According to r²SCAN with spin–orbit coupling, monoclinic copper niobium oxide (CuNb3O8) (space group P2_1/c, monoclinic) (remark: The undoped crystal's own electrons and holes change the coefficient by 10 μV/K or more up to 10¹⁹ per cm³ at 600 K and up to 10²⁰ at 900 K, and the second set's often at heavier doping and lower temperature too. Those values, of which some even have their sign reversed, hang on the gap, and on giving electrons and holes the same relaxation time. r2SCAN usually makes a gap too narrow. HSE06 gives these bands a gap of 1.76 eV; The holes are so heavy that they may hop rather than move in bands, which the calculation assumes) has a Seebeck coefficient α at 600 K without doping of -209 μV/K and a Seebeck coefficient α at 900 K without doping of -189 μV/K.

According to r²SCAN with spin–orbit coupling, pyrite-type ZnS2 has a Seebeck coefficient α at 900 K without doping of 184 μV/K.